Simulation summary

| Crystal | Symmetry | Theory | Result |
|---|---|---|---|
| tantalum metal (Ta) | Im-3m | GGA-PBEsol | unit-cell volume (2 atoms) 35.39 Å³ |
| PdSmSb2 | P4/nmm | r²SCAN | cell volume (8 atoms) 194.6 Å³ |